DFT results

tetragonal holmium nickel borocarbide (I4/mmm, #139) | r2SCAN meta-GGA | avg. Bader charge (Ho): 1.79 e | avg. Bader charge (Ni): -0.13 e | avg. Bader charge (B): 0.49 e | avg. Bader charge (C): -2.49 e
rhombohedral Cr₂MnNi₃O₂₄P₆ (R3, #146) | r²SCAN+U | avg. Bader charge (Ni): 1.52 e | avg. Bader charge (Mn): 2.11 e | avg. Bader charge (Cr): 2.01 e | avg. Bader charge (P): 3.89 e | avg. Bader charge (O): -1.42 e
orthorhombic bismuth metaphosphate (C222₁, #20) | r2SCAN meta-GGA | avg. Bader charge (Bi): 2.27 e | avg. Bader charge (P): 3.89 e | avg. Bader charge (O): -1.55 e
cubic americium tin oxide Am₂Sn₂O₇ (Fd3̄m, #227) | r2SCAN meta-GGA | avg. Bader charge (Am): 2.11 e | avg. Bader charge (Sn): 2.57 e | avg. Bader charge (O): -1.34 e
monoclinic iron nickel phosphide Fe₃NiP₈ (P2/m, #10) | r2SCAN meta-GGA | avg. Bader charge (Fe): 0.37 e | avg. Bader charge (Ni): 0.21 e | avg. Bader charge (P): -0.17 e
monoclinic CaIrGaAl intermetallic (C2/m, #12) | r2SCAN meta-GGA | avg. Bader charge (Ca): 1.39 e | avg. Bader charge (Ir): -2.90 e | avg. Bader charge (Ga): 0.02 e | avg. Bader charge (Al): 1.48 e
cubic scandium antimonide Sc₇Sb (Fm3̄m, #225) | r2SCAN meta-GGA | avg. Bader charge (Sb): -2.25 e
Er3CuGeS7 (P63) | r2SCAN meta-GGA | avg. Bader charge (Er): 1.99 e | avg. Bader charge (Cu): 0.38 e | avg. Bader charge (Ge): 1.43 e | avg. Bader charge (S): -1.11 e
triclinic C₁₃H₁₅Cl₂NO₂ (P1̄, #2) | r²SCAN+rVV10 | avg. Bader charge (C): 0.07 e | avg. Bader charge (H): 0.26 e | avg. Bader charge (O): -1.23 e | avg. Bader charge (N): -1.37 e | avg. Bader charge (Cl): -0.51 e
monoclinic Sr₃Ir₂In₃ intermetallic (C2/m, #12) | r2SCAN meta-GGA | avg. Bader charge (Sr): 1.33 e | avg. Bader charge (Ir): -1.17 e | avg. Bader charge (In): -0.55 e
orthorhombic Zr₂NiPd intermetallic (Amm2, #38) | r2SCAN meta-GGA | avg. Bader charge (Zr): 1.54 e | avg. Bader charge (Ni): -1.38 e | avg. Bader charge (Pd): -1.70 e
triclinic C₁₇H₁₅NO (P1̄, #2) | r²SCAN+rVV10 | avg. Bader charge (C): 0.08 e | avg. Bader charge (H): 0.08 e | avg. Bader charge (O): -1.26 e | avg. Bader charge (N): -1.35 e
Zr2GaAl3 (R-3m) | r2SCAN meta-GGA | avg. Bader charge (Zr): 0.95 e | avg. Bader charge (Ga): -1.74 e | avg. Bader charge (Al): -0.05 e
triclinic C₆H₁₈CoHgN₄Sb₂Se₅ (P1̄, #2) | r²SCAN+rVV10 | avg. Bader charge (N): -1.14 e | avg. Bader charge (H): 0.16 e | avg. Bader charge (Hg): 0.38 e | avg. Bader charge (Co): 1.13 e | avg. Bader charge (Sb): 0.94 e | avg. Bader charge (C): 0.32 e
tetragonal Be₂CoFeIr₂Si₂ (P4̄m2, #115) | r2SCAN meta-GGA | avg. Bader charge (Fe): -0.27 e | avg. Bader charge (Co): -0.25 e | avg. Bader charge (Ir): -2.66 e | avg. Bader charge (Be): 1.62 e | avg. Bader charge (Si): 1.31 e
orthorhombic La₂Pd₄Sn₃ intermetallic (Cmce, #64) | r2SCAN meta-GGA | avg. Bader charge (La): 1.50 e | avg. Bader charge (Pd): -0.82 e | avg. Bader charge (Sn): 0.09 e